Simulation summary

tetragonal K2VF5 [P4/mmm] / r²SCAN / magnetic moment per formula unit 0.00 μB